Calculated properties

Compound; Space group; System; Theory; Bulk modulus [GPa]
RbCa2AsBr2; P-3m1; -; r2SCAN+rVV10; 30
MnP-type IrSi; Pnma; -; r²SCAN; 227
LaMn4Si2; P42/mnm; -; r²SCAN; 80
Cs2K2AuCl3; P4/mmm; -; LDA; 19
GdKSe2; R-3m; using the GdTlSe2 cell parameters; MACE-MPA-0 (machine-learned potential); 33
VMnNi2; I4/mmm; -; r²SCAN; 170
2H-TaS2; P63/mmc; -; r2SCAN+D4; 49
Mn2RuSi; F-43m; -; r²SCAN; 150
Sc4Cu2GaAl; R-3m; -; r²SCAN; 89
CuF2·2H2O; Pna21; -; r²SCAN; 26
ZrPdAl5; P4/mmm; -; r²SCAN; 116
Gd2MoO6; I41/acd; -; r2SCAN+U; 120